Computed values

crystal & space group & functional & result \\
\hline
Ti6In2O & P4/mmm & MS-B86bl & conventional cell volume (Z = 1) 146.3 Å³ \\
MgSc2O4 & Cmcm & r2SCAN meta-GGA & volume of the conventional unit cell (28 atoms) 305.2 Å³; volume per atom 10.90 Å³ \\
Nb2S5 & I4/mmm & DFT (PBEsol) & volume of the unit cell 471.3 Å³; number of atoms in the cell 14 \\
NbH3 & Fm-3m & r2SCAN meta-GGA & conventional cell volume 98.24 Å³; number of formula units Z 4; volume per atom 6.140 Å³ \\
W6TcSi2 & I4/mmm & r2SCAN meta-GGA & volume of the conventional unit cell 268.4 Å³; number of formula units Z 2; volume per atom 14.91 Å³ \\
LiIrS2 & R-3m & DFT-LDA & cell volume V (hexagonal axes) 184.8 Å³; number of atoms in the cell 12; volume per atom 15.40 Å³ \\
Ge2As2Te5 & P-3m1 & rev-vdW-DF2 & unit cell volume (Z = 1) 248.9 Å³ \\
In4AlP5 & R3m & DFT (PBEsol) & cell volume (hexagonal axes) 730.6 Å³; number of formula units Z 3; volume per atom 24.35 Å³ \\
Y2SnBi & Cmcm & r2SCAN meta-GGA & volume of the unit cell (Z = 4) 474.1 Å³; volume per atom 29.63 Å³ \\
LiIrAu & Imma & DFT (PBEsol) & unit cell volume (Z = 4) 206.2 Å³ \\
NaMoO2(AsO4) & Pca21 & r2SCAN meta-GGA & unit-cell volume 1000 Å³; number of formula units Z 8 \\
CeNiPb & F-43m & r2SCAN meta-GGA & cell volume 277.1 Å³; number of formula units Z 4 \\
Ge4SSeTe2 & Pm & r²SCAN+rVV10 & unit cell volume 203.8 Å³; number of formula units Z 1; volume per atom 25.48 Å³ \\
Ta2Nb2GeSi & P4mm & DFT (PBEsol) & unit cell volume 98.51 Å³; number of atoms in the cell 6 \\
Au4Cu3Ga & Fmmm & DFT (PBEsol) & conventional cell volume 468.5 Å³; number of atoms in the cell 32 \\
ordered InP0.5As0.5 & R3m & DFT (PBE) & cell volume (hexagonal axes) 336.1 Å³; number of atoms in the cell 12 \\
TaNbP2 & P-6m2 & DFT (PBE) & unit cell volume 77.57 Å³; number of formula units Z 1; volume per atom 19.39 Å³ \\
V3Fe & Fm-3m & r2SCAN meta-GGA & unit cell volume (16 atoms) 201.3 Å³ \\
TiAuGa & F-43m & r2SCAN meta-GGA & cell volume 221.4 Å³; number of formula units Z 4 \\
Ti4GaC2P & P-6m2 & PET-OMat-S (machine-learned potential) & cell volume V 105.8 Å³; number of atoms in the cell 8 \\
ordered Mg0.75Zn0.25O & Cm & DFT (PBEsol) & conventional cell volume (32 atoms) 355.9 Å³ \\
In5Se2S4 & C2/m & DFT (PBEsol) & unit-cell volume 509.3 Å³; number of formula units Z 2; volume per atom 23.15 Å³ \\
Sr4NbSb3O14 & Cm & DFT (PBEsol) & unit-cell volume 616.9 Å³; number of atoms in the cell 44 \\
Na2AuBi & Cmcm & r²SCAN+rVV10 & volume of the unit cell 417.3 Å³; number of formula units Z 4 \\
Hf4CNS2 & P312 & MACE-MPA-0 (machine-learned potential) & unit cell volume 353.1 Å³; number of atoms in the cell 24 \\
Tl3Pu2HfS6 & C2/m & r²SCAN+rVV10 & unit cell volume 610.3 Å³; number of atoms in the cell 24 \\
RaPbSe2 & R-3m & HISS & volume of the conventional unit cell (hexagonal axes) 409.4 Å³; number of atoms in the cell 12 \\
Ir4Fe & R-3m & DFT (PBEsol) & conventional cell volume (hexagonal axes, Z = 3) 203.3 Å³; volume per atom 13.55 Å³ \\
TaNb2Mo5 & I4/mmm & r²SCAN+SOC & volume of the unit cell (16 atoms) 262.8 Å³ \\
Zr3Br2Cl4 & P3m1 & BEEF-vdW & volume of the conventional unit cell 221.7 Å³; number of formula units Z 1 \\
Al2GaN2As & P3m1 & PET-OMat-S (machine-learned potential) & volume of the conventional unit cell 84.91 Å³; number of atoms in the cell 6; volume per atom 14.15 Å³ \\
VZn3 & Fm-3m & DFT (PBEsol) & volume of the conventional unit cell 219.9 Å³; number of formula units Z 4 \\